1. KS in P-62m: GGA-PBE cell volume V (12 atoms) 378.0 Å³
2. Sc2PdAu in P4/mmm: r2SCAN meta-GGA cell volume V (16 atoms) 299.4 Å³